Computed values

## SrMnGeO$_5$ (C2/c, no. 15)
PET-OMat, harmonic, at constant volume, on a structure that the potential relaxed and DFT didn't results
constant-volume heat capacity C$_V$ at 298 K (MLIP, harmonic approximation): 152.8 J/(mol K)

## Sc$_2$MoN$_4$ (Pnma, no. 62)
PET-MAD, harmonic, at constant volume, on a structure that the potential relaxed and DFT didn't results
constant-volume heat capacity C$_V$ at 298 K (MLIP, harmonic approximation): 126.0 J/(mol K)

## Ca$_8$Cr$_3$RhV$_4$O$_{24}$ (P$\bar{1}$, no. 2)
a learned potential, harmonic, at constant volume, without any electrons' part, on a structure that the potential relaxed and DFT didn't results
constant-volume heat capacity C$_V$ at 298 K (MLIP, harmonic approximation): 764 J/(mol K)

## V3PdSb3 (P3112)
PET-OMat, harmonic, at constant volume, on a structure that the potential relaxed and DFT didn't results
constant-volume heat capacity C$_V$ at 298 K (MLIP, harmonic approximation): 165.9 J/(mol K)

## Zr$_2$SiN$_4$ (Pmma, no. 51)
PET-MAD, harmonic, at constant volume, on a structure that the potential relaxed and DFT didn't results
constant-volume heat capacity C$_V$ at 298 K (MLIP, harmonic approximation): 121.1 J/(mol K)

## YAlC (Cmcm, no. 63), element: C
a learned potential, harmonic, at constant volume, without any electrons' part, on a structure that the potential relaxed and DFT didn't results
constant-volume heat capacity C$_V$ at 298 K (MLIP, harmonic approximation): 60.0 J/(mol K)

## Ba$_2$BiNbO$_6$ (Cmc2$_1$, no. 36)
a learned potential, harmonic, at constant volume, without any electrons' part, on a structure that the potential relaxed and DFT didn't results
constant-volume heat capacity C$_V$ at 298 K (MLIP, harmonic approximation): 206 J/(mol K)

## In$_{32}$Sn$_7$TeS$_{32}$ (R3, no. 146)
a learned potential, harmonic, at constant volume, without any electrons' part, on a structure that the potential relaxed and DFT didn't results
constant-volume heat capacity C$_V$ at 298 K (MLIP, harmonic approximation): 1663 J/(mol K)

## LaSnTaO$_6$ (P2$_1$/c, no. 14)
PET-MAD, harmonic, at constant volume, on a structure that the potential relaxed and DFT didn't results
constant-volume heat capacity C$_V$ at 298 K (MLIP, harmonic approximation): 175.5 J/(mol K)

## Ba2Sn3O8 (C2/m)
a learned potential, harmonic, at constant volume, without any electrons' part, on a structure that the potential relaxed and DFT didn't results
constant-volume heat capacity C$_V$ at 298 K (MLIP, harmonic approximation): 255 J/(mol K)

## La2WO5(O2) (P3)
PET-MAD, harmonic, at constant volume, on a structure that the potential relaxed and DFT didn't results
constant-volume heat capacity C$_V$ at 298 K (MLIP, harmonic approximation): 194 J/(mol K)

## V7Rh (Im-3m)
a learned potential, harmonic, at constant volume, without any electrons' part, on a structure that the potential relaxed and DFT didn't results
constant-volume heat capacity C$_V$ at 298 K (MLIP, harmonic approximation): 181.6 J/(mol K)

## In2Sn2O5 (P21/c)
PET-MAD, harmonic, at constant volume, on a structure that the potential relaxed and DFT didn't results
constant-volume heat capacity C$_V$ at 298 K (MLIP, harmonic approximation): 186.3 J/(mol K)

## LaFeF$_6$ (R$\bar{3}$, no. 148)
a learned potential, harmonic, at constant volume, without any electrons' part, on a structure that the potential relaxed and DFT didn't results
constant-volume heat capacity C$_V$ at 298 K (MLIP, harmonic approximation): 168.0 J/(mol K)

## WCu (P$\bar{1}$, no. 2)
PET-MAD, harmonic, at constant volume, on a structure that the potential relaxed and DFT didn't results
constant-volume heat capacity C$_V$ at 298 K (MLIP, harmonic approximation): 47.4 J/(mol K)

## MgSi$_2$Se$_5$ (C2/m, no. 12)
PET-MAD, harmonic, at constant volume, on a structure that the potential relaxed and DFT didn't results
constant-volume heat capacity C$_V$ at 298 K (MLIP, harmonic approximation): 179.2 J/(mol K)